Calculated properties

When Y2Rh3Al in R-3m is calculated with DFT (r2SCAN), the imaginary dielectric function ε_2 (interband only) at 0.5 eV is 41, the imaginary dielectric function ε_2 (interband only) at 0.75 eV is 26, the imaginary dielectric function ε_2 (interband only) at 1 eV is 27, the imaginary dielectric function ε_2 (interband only) at 1.25 eV is 35, the imaginary dielectric function ε_2 (interband only) at 1.5 eV is 31 and the imaginary dielectric function ε_2 (interband only) at 2 eV is 23. When CsRbZrF6 in P-31c is calculated with DFT (r2SCAN), the non-SOC r2SCAN band gap is 7.53 eV. We ran r²SCAN+rVV10 on the (0001) surface plane of trigonal Cs3Bi2Br9 (top layer CsBr3, then Bi) and found that its outward relaxation of surface Br atoms relative to the slab center is -0.02 angstrom and its outward relaxation of surface Cs atoms relative to the slab center is -0.31 angstrom. We ran r²SCAN with HSE06 band edges on a F-for-S substitution (F(S)) in RhSnS in P2_1/c (remark: further charges may be stable) and found that its acceptor level (0/1-) above E_v is 0.21 eV and its acceptor level (0/1-) below E_c is 0.34 eV.